Computed values

crystal	space group	method	remark	result
amorphous As36Ga6Te58	-	r²SCAN+rVV10	a learned potential made the glass	vibrational entropy at 300 K 5.57 k_B per atom; E_ZPE 21.2 meV/atom
HfZr5In2	#55	r2SCAN	-	hull distance 3 meV/atom; atomization energy per atom 5.23 eV/atom; DOS(E_F) 0.71 per eV per atom; bare Sommerfeld coefficient 13.28 mJ/(mol K²); volumetric mass density 8.10 g/cm3; formation energy per atom including spin-orbit coupling -0.279 eV/atom